{"formula": "RhBO3", "sg": "R-3c", "case": "p-type transport", "xc": "r2SCAN + SOC", "remark": "The undoped crystal's own electrons and holes change the coefficient by 10 μV/K or more up to 10¹⁸ per cm³ at 900 K, and the second set's often at heavier doping and lower temperature too. Those values hang on the gap, and on giving electrons and holes the same relaxation time. r2SCAN usually makes a gap too narrow. HSE06 gives these bands a gap of 3.13 eV", "highest power factor over relaxation time (300 K) [×10¹⁰ W/(m K² s)]": 31, "highest power factor over relaxation time (600 K) [×10¹⁰ W/(m K² s)]": 40, "highest power factor over relaxation time (900 K) [×10¹⁰ W/(m K² s)]": 43}
{"formula": "WMoSe4", "sg": "P-6m2", "case": "CB electrons", "xc": "HSE06 + SOC", "highest power factor over relaxation time (300 K) [×10¹⁰ W/(m K² s)]": 18, "highest power factor over relaxation time (600 K) [×10¹⁰ W/(m K² s)]": 46, "highest power factor over relaxation time (900 K) [×10¹⁰ W/(m K² s)]": 65}
{"formula": "Al2(SO4)(OH)3Cl·6H2O", "sg": "C2/c", "case": "CB electrons", "xc": "r2SCAN + SOC", "highest power factor over relaxation time (300 K) [×10¹⁰ W/(m K² s)]": 2.9, "highest power factor over relaxation time (600 K) [×10¹⁰ W/(m K² s)]": 8.3, "highest power factor over relaxation time (900 K) [×10¹⁰ W/(m K² s)]": 15}
{"formula": "Li2PtH6", "sg": "Fm-3m", "case": "p-type transport", "xc": "r2SCAN + SOC", "highest power factor over relaxation time (300 K) [×10¹⁰ W/(m K² s)]": 59, "highest power factor over relaxation time (600 K) [×10¹⁰ W/(m K² s)]": 100, "highest power factor over relaxation time (900 K) [×10¹⁰ W/(m K² s)]": 130}
{"formula": "Cu2ZnGeSe2S2", "sg": "Pmn2_1", "case": "CB electrons", "xc": "r2SCAN + SOC", "remark": "The undoped crystal's own electrons and holes change the coefficient by 10 μV/K or more up to 10¹⁸ per cm³ at 900 K, and the second set's often at heavier doping and lower temperature too. Those values hang on the gap, and on giving electrons and holes the same relaxation time. r2SCAN usually makes a gap too narrow. HSE06 gives these bands a gap of 1.45 eV", "highest power factor over relaxation time (with a coefficient of at least 100 microvolt per K, 300 K) [×10¹⁰ W/(m K² s)]": 1.4, "highest power factor over relaxation time (with a coefficient of at least 100 microvolt per K, 600 K) [×10¹⁰ W/(m K² s)]": 14}
{"formula": "La3YSc4O12", "sg": "Pm", "case": "CB electrons", "xc": "r2SCAN + SOC", "highest power factor over relaxation time (300 K) [×10¹⁰ W/(m K² s)]": 6.3, "highest power factor over relaxation time (600 K) [×10¹⁰ W/(m K² s)]": 16, "highest power factor over relaxation time (900 K) [×10¹⁰ W/(m K² s)]": 22}
{"formula": "Sr3O(CO4)", "sg": "I4/mcm", "case": "p-type transport", "xc": "HSE06 + SOC", "highest power factor over relaxation time (300 K) [×10¹⁰ W/(m K² s)]": 14, "highest power factor over relaxation time (600 K) [×10¹⁰ W/(m K² s)]": 40, "highest power factor over relaxation time (900 K) [×10¹⁰ W/(m K² s)]": 54}
{"formula": "LaAlH6", "sg": "R-3m", "case": "p-type transport", "xc": "r2SCAN + SOC", "highest power factor over relaxation time (300 K) [×10¹⁰ W/(m K² s)]": 17, "highest power factor over relaxation time (600 K) [×10¹⁰ W/(m K² s)]": 47, "highest power factor over relaxation time (900 K) [×10¹⁰ W/(m K² s)]": 85}
{"formula": "cubic BaCl2", "case": "p-type transport", "xc": "r2SCAN + SOC", "highest power factor over relaxation time (300 K) [×10¹⁰ W/(m K² s)]": 50, "highest power factor over relaxation time (600 K) [×10¹⁰ W/(m K² s)]": 80, "highest power factor over relaxation time (900 K) [×10¹⁰ W/(m K² s)]": 90}
{"formula": "Al2WO6", "sg": "P-31m", "case": "CB electrons", "xc": "r2SCAN + SOC", "highest power factor over relaxation time (300 K) [×10¹⁰ W/(m K² s)]": 20, "highest power factor over relaxation time (600 K) [×10¹⁰ W/(m K² s)]": 37, "highest power factor over relaxation time (900 K) [×10¹⁰ W/(m K² s)]": 44}
{"formula": "ZnIn2SeS3", "sg": "P1", "case": "CB electrons", "xc": "HSE06 + SOC", "highest power factor over relaxation time (300 K) [×10¹⁰ W/(m K² s)]": 1.8, "highest power factor over relaxation time (600 K) [×10¹⁰ W/(m K² s)]": 4.9, "highest power factor over relaxation time (900 K) [×10¹⁰ W/(m K² s)]": 8.8}
{"formula": "BiAsO4", "sg": "P2_1/c", "case": "CB electrons", "xc": "HSE06 + SOC", "highest power factor over relaxation time (300 K) [×10¹⁰ W/(m K² s)]": 9.2, "highest power factor over relaxation time (600 K) [×10¹⁰ W/(m K² s)]": 20, "highest power factor over relaxation time (900 K) [×10¹⁰ W/(m K² s)]": 25}
{"formula": "TlNdSe2", "sg": "R-3m", "case": "holes", "xc": "r2SCAN + SOC", "highest power factor over relaxation time (300 K) [×10¹⁰ W/(m K² s)]": 2.2, "highest power factor over relaxation time (600 K) [×10¹⁰ W/(m K² s)]": 6.2, "highest power factor over relaxation time (900 K) [×10¹⁰ W/(m K² s)]": 13}
{"formula": "euclase (BeAlSiO4(OH))", "case": "p-type transport", "xc": "r2SCAN + SOC", "highest power factor over relaxation time (300 K) [×10¹⁰ W/(m K² s)]": 17, "highest power factor over relaxation time (600 K) [×10¹⁰ W/(m K² s)]": 26, "highest power factor over relaxation time (900 K) [×10¹⁰ W/(m K² s)]": 28}
{"formula": "chalcopyrite CuInS2", "sg": "I-42d", "case": "CB electrons", "xc": "r2SCAN + SOC", "remark": "The undoped crystal's own electrons and holes change the coefficient by 10 μV/K or more up to 10¹⁸ per cm³ at 600 K and up to 10¹⁹ at 900 K, and the second set's often at heavier doping and lower temperature too. Those values hang on the gap, and on giving electrons and holes the same relaxation time. r2SCAN usually makes a gap too narrow. HSE06 gives these bands a gap of 1.19 eV", "highest power factor over relaxation time (300 K) [×10¹⁰ W/(m K² s)]": 1.1, "highest power factor over relaxation time (600 K) [×10¹⁰ W/(m K² s)]": 3.0, "highest power factor over relaxation time (900 K) [×10¹⁰ W/(m K² s)]": 5.8}
{"formula": "NiGeS3", "sg": "C2/m", "case": "CB electrons", "xc": "r2SCAN + SOC", "remark": "The undoped crystal's own electrons and holes change the coefficient by 10 μV/K or more up to 10¹⁸ per cm³ at 900 K, and the second set's often at heavier doping and lower temperature too. Those values hang on the gap, and on giving electrons and holes the same relaxation time. r2SCAN usually makes a gap too narrow", "highest power factor over relaxation time (300 K) [×10¹⁰ W/(m K² s)]": 12, "highest power factor over relaxation time (600 K) [×10¹⁰ W/(m K² s)]": 33}
{"formula": "PdSnSe4", "sg": "C2/m", "case": "p-type transport", "xc": "r2SCAN + SOC", "remark": "The undoped crystal's own electrons and holes change the coefficient by 10 μV/K or more up to 10¹⁹ per cm³ at 300 K, up to 10¹⁹ at 600 K and up to 10²⁰ at 900 K, and the second set's often at heavier doping and lower temperature too. Those values, of which some even have their sign reversed, hang on the gap, and on giving electrons and holes the same relaxation time. r2SCAN usually makes a gap too narrow. HSE06 gives these bands a gap of 0.32 eV", "highest power factor over relaxation time (with a coefficient of at least 100 microvolt per K, 600 K) [×10¹⁰ W/(m K² s)]": 7.2, "highest power factor over relaxation time (with a coefficient of at least 100 microvolt per K, 900 K) [×10¹⁰ W/(m K² s)]": 12}
{"formula": "RbSmS2", "sg": "R-3m", "case": "p-type transport", "xc": "HSE06 hybrid DFT", "highest power factor over relaxation time (300 K) [×10¹⁰ W/(m K² s)]": 11, "highest power factor over relaxation time (600 K) [×10¹⁰ W/(m K² s)]": 25, "highest power factor over relaxation time (900 K) [×10¹⁰ W/(m K² s)]": 48}
{"formula": "Ca2Bi2Se5", "sg": "P-3m1", "case": "CB electrons", "xc": "r2SCAN + SOC", "remark": "The undoped crystal's own electrons and holes change the coefficient by 10 μV/K or more up to 10¹⁸ per cm³ at 600 K and up to 10¹⁹ at 900 K, and the second set's often at heavier doping and lower temperature too. Those values hang on the gap, and on giving electrons and holes the same relaxation time. r2SCAN usually makes a gap too narrow. HSE06 gives these bands a gap of 0.72 eV", "highest power factor over relaxation time (300 K) [×10¹⁰ W/(m K² s)]": 2.1, "highest power factor over relaxation time (600 K) [×10¹⁰ W/(m K² s)]": 6.6, "highest power factor over relaxation time (900 K) [×10¹⁰ W/(m K² s)]": 12}
{"formula": "monoclinic MgB12C2", "case": "p-type transport", "xc": "r2SCAN + SOC", "highest power factor over relaxation time (300 K) [×10¹⁰ W/(m K² s)]": 21, "highest power factor over relaxation time (600 K) [×10¹⁰ W/(m K² s)]": 55, "highest power factor over relaxation time (900 K) [×10¹⁰ W/(m K² s)]": 76}
{"formula": "AuBS2", "sg": "C2/c", "case": "electrons", "xc": "r2SCAN + SOC", "highest power factor over relaxation time (300 K) [×10¹⁰ W/(m K² s)]": 17, "highest power factor over relaxation time (600 K) [×10¹⁰ W/(m K² s)]": 37, "highest power factor over relaxation time (900 K) [×10¹⁰ W/(m K² s)]": 52}
{"formula": "Mg2B24C", "sg": "P-4n2", "case": "CB electrons", "xc": "r2SCAN + SOC", "highest power factor over relaxation time (with a coefficient of at least 100 microvolt per K, 300 K) [×10¹⁰ W/(m K² s)]": 6.1, "highest power factor over relaxation time (with a coefficient of at least 100 microvolt per K, 600 K) [×10¹⁰ W/(m K² s)]": 22}
{"formula": "CuN3", "sg": "I4_1/amd", "case": "p-type transport", "xc": "HSE06 + SOC", "highest power factor over relaxation time (300 K) [×10¹⁰ W/(m K² s)]": 7.7, "highest power factor over relaxation time (600 K) [×10¹⁰ W/(m K² s)]": 22, "highest power factor over relaxation time (900 K) [×10¹⁰ W/(m K² s)]": 46}
{"formula": "SrP2", "sg": "P21/c", "case": "holes", "xc": "r2SCAN + SOC", "remark": "The undoped crystal's own electrons and holes change the coefficient by 10 μV/K or more up to 10¹⁸ per cm³ at 900 K, and the second set's often at heavier doping and lower temperature too. Those values hang on the gap, and on giving electrons and holes the same relaxation time. r2SCAN usually makes a gap too narrow. HSE06 gives these bands a gap of 1.44 eV", "highest power factor over relaxation time (300 K) [×10¹⁰ W/(m K² s)]": 6.5, "highest power factor over relaxation time (600 K) [×10¹⁰ W/(m K² s)]": 15, "highest power factor over relaxation time (900 K) [×10¹⁰ W/(m K² s)]": 25}
{"formula": "Ag2GaAlTe4", "sg": "I-4", "case": "p-type transport", "xc": "HSE06 + SOC", "highest power factor over relaxation time (300 K) [×10¹⁰ W/(m K² s)]": 5.7, "highest power factor over relaxation time (600 K) [×10¹⁰ W/(m K² s)]": 18, "highest power factor over relaxation time (900 K) [×10¹⁰ W/(m K² s)]": 33}
{"formula": "Ca3Al2O6", "sg": "I4/mmm", "case": "CB electrons", "xc": "HSE06 + SOC", "highest power factor over relaxation time (300 K) [×10¹⁰ W/(m K² s)]": 6.3, "highest power factor over relaxation time (600 K) [×10¹⁰ W/(m K² s)]": 18, "highest power factor over relaxation time (900 K) [×10¹⁰ W/(m K² s)]": 29}
{"formula": "Sr2GaGeP", "sg": "P2_1/m", "case": "p-type transport", "xc": "r2SCAN + SOC", "remark": "The undoped crystal's own electrons and holes change the coefficient by 10 μV/K or more up to 10¹⁸ per cm³ at 300 K, up to 10¹⁹ at 600 K and up to 10²⁰ at 900 K, and the second set's often at heavier doping and lower temperature too. Those values hang on the gap, and on giving electrons and holes the same relaxation time. r2SCAN usually makes a gap too narrow. HSE06 gives these bands a gap of 0.39 eV", "highest power factor over relaxation time (300 K) [×10¹⁰ W/(m K² s)]": 4.8, "highest power factor over relaxation time (600 K) [×10¹⁰ W/(m K² s)]": 12, "highest power factor over relaxation time (900 K) [×10¹⁰ W/(m K² s)]": 17}
{"formula": "In2SbP", "sg": "I-42d", "case": "CB electrons", "xc": "HSE06 + SOC", "highest power factor over relaxation time (300 K) [×10¹⁰ W/(m K² s)]": 0.86, "highest power factor over relaxation time (600 K) [×10¹⁰ W/(m K² s)]": 2.3, "highest power factor over relaxation time (900 K) [×10¹⁰ W/(m K² s)]": 6.3}
{"formula": "SbF5", "sg": "C2/c", "case": "holes", "xc": "r2SCAN + SOC", "remark": "The holes are so heavy that they may hop rather than move in bands, which the calculation assumes", "highest power factor over relaxation time (300 K) [×10¹⁰ W/(m K² s)]": 8.6, "highest power factor over relaxation time (600 K) [×10¹⁰ W/(m K² s)]": 8.2, "highest power factor over relaxation time (900 K) [×10¹⁰ W/(m K² s)]": 7.1}
{"formula": "RhSbSe", "sg": "P2_13", "case": "p-type transport", "xc": "HSE06 + SOC", "highest power factor over relaxation time (300 K) [×10¹⁰ W/(m K² s)]": 25, "highest power factor over relaxation time (600 K) [×10¹⁰ W/(m K² s)]": 64, "highest power factor over relaxation time (900 K) [×10¹⁰ W/(m K² s)]": 92}
{"formula": "orthorhombic HgO", "case": "p-type transport", "xc": "HSE06 + SOC", "highest power factor over relaxation time (300 K) [×10¹⁰ W/(m K² s)]": 24, "highest power factor over relaxation time (600 K) [×10¹⁰ W/(m K² s)]": 59, "highest power factor over relaxation time (900 K) [×10¹⁰ W/(m K² s)]": 88}
{"formula": "K2LiBO3", "sg": "C2", "case": "CB electrons", "xc": "r2SCAN + SOC", "highest power factor over relaxation time (300 K) [×10¹⁰ W/(m K² s)]": 3.1, "highest power factor over relaxation time (600 K) [×10¹⁰ W/(m K² s)]": 8.5, "highest power factor over relaxation time (900 K) [×10¹⁰ W/(m K² s)]": 15}